DFT results

Calculations on InAlO3 (#221) with SevenNet-0 (machine-learned potential) yield a unit-cell volume of 51.25 Å³ and a number of formula units Z of 1. Calculations on glaserite-type K3LuV2O8 with DFT (r2SCAN) yield a volume of the conventional unit cell (Z = 1) of 223.2 Å³. With DFT (r2SCAN), we obtain for Ru2Sb3Te (#6) a conventional cell volume of 132.4 Å³, a number of formula units Z of 1 and a volume per atom of 22.07 Å³. With r2SCAN+rVV10, we obtain for TiTaFePt (#216) a unit cell volume (Z = 4) of 242.9 Å³. With r2SCAN+rVV10, we obtain for RaBaBi (#139) a cell volume V (12 atoms) of 558.8 Å³. Calculations on MnCo3Ga4 (#123) with DFT-PBEsol yield a cell volume of 94.31 Å³, a number of formula units Z of 1 and a volume per atom of 11.79 Å³. Calculations on Er4Ni7Ge6 (#229) with DFT-PBE yield a volume of the conventional unit cell of 539.9 Å³ and a number of atoms in the cell of 34. With SevenNet-l3i5 (machine-learned potential), we obtain for LiAgCdSiSe3Te (#1) a cell volume V (8 atoms) of 216.4 Å³. With DFT (r2SCAN), we obtain for Cu2As2O7 (copper diarsenate) (#12) a volume of the unit cell of 271.7 Å³ and a number of atoms in the cell of 22. Calculations on Mg2ScPd9 (#166) with MACE-MPA-0 (machine-learned potential) yield a volume of the unit cell (hexagonal axes, 36 atoms) of 631.8 Å³ and a volume per atom of 17.55 Å³. With DFT (r2SCAN), we obtain for LaScGa2O6 (#121) a unit cell volume (20 atoms) of 219.4 Å³. With DFT-PBEsol, we obtain for Sr2P (#58) a volume of the conventional unit cell (Z = 2) of 226.0 Å³. With DFT (r2SCAN), we obtain for BeCAs2 (#122) a volume of the conventional unit cell (Z = 8) of 489.1 Å³. With DFT (LDA), we obtain for Hg2SnPbP4 (I-4) a cell volume V of 404.5 Å³ and a number of atoms in the cell of 16. With DFT-PBE, we obtain for ZrN (zirconium(III) nitride) (#194) a unit cell volume (4 atoms) of 48.49 Å³ and a volume per atom of 12.12 Å³. With hybrid DFT (HSE06), we obtain for Sc2Te3 (scandium sesquitelluride) (#70) a conventional cell volume of 2410 Å³, a number of atoms in the cell of 80 and a volume per atom of 30.12 Å³. With PET-OMat-S (machine-learned potential), we obtain for MgPbSe2 (#12) a conventional cell volume (16 atoms) of 407.7 Å³. With vdW-DF3-opt1, we obtain for ScPtCuTl (#216) a unit cell volume of 275.3 Å³ and a number of formula units Z of 4. Calculations on Cu2AgAu8 (#65) with DFT (r2SCAN) yield a unit cell volume (22 atoms) of 376.0 Å³. With DFT (r2SCAN), we obtain for La6C2NF3 (C2/m) a unit cell volume (24 atoms) of 459.8 Å³. With DFT-PBEsol, we obtain for Cs2LiScCl6 (#164) a unit cell volume of 275.0 Å³, a number of atoms in the cell of 10 and a volume per atom of 27.50 Å³. With r2SCAN+U, we obtain for Mg3Fe3O8 (#166) a cell volume (hexagonal axes, Z = 3) of 437.6 Å³. With DFT-PBEsol, we obtain for tetragonal tungsten silicide a volume of the unit cell (Z = 2) of 80.48 Å³. Calculations on LaTaO4 (lanthanum orthotantalate) (#119) with MACE-MPA-0 (machine-learned potential) yield a conventional cell volume (Z = 2) of 197.4 Å³ and a volume per atom of 16.45 Å³. With DFT-PBE, we obtain for CsNaO (#186) a conventional cell volume of 154.9 Å³, a number of formula units Z of 2 and a volume per atom of 25.82 Å³. With rev-vdW-DF2, we obtain for PdInSn (#216) a cell volume V (12 atoms) of 269.1 Å³ and a volume per atom of 22.42 Å³. With r2SCAN+rVV10, we obtain for AgZnGaTe3 (#8) a conventional cell volume of 354.7 Å³ and a number of formula units Z of 2. Calculations on BaCa3S4 (Cmmm) with DFT-PBEsol yield a unit cell volume of 396.3 Å³, a number of formula units Z of 2 and a volume per atom of 24.77 Å³. With DFT-PBEsol, we obtain for hexagonal diamond Si (P63/mmc) a unit-cell volume (4 atoms) of 80.22 Å³ and a volume per atom of 20.05 Å³. With DFT (r2SCAN), we obtain for Cu2HgSiTe2S2 (#5) a cell volume V (16 atoms) of 372.6 Å³. With r2SCAN+U+rVV10, we obtain for Ni(NO3)2 (nickel dinitrate) (#2) a cell volume V of 405.0 Å³ and a number of formula units Z of 4. Calculations on B3AlAsSb3 (#156) with mBEEF yield a cell volume V (8 atoms) of 154.2 Å³.